strontium carbonate in P2<sub>1</sub>/m was studied in PBE, where its total spin moment per formula unit equals 0.00 μB.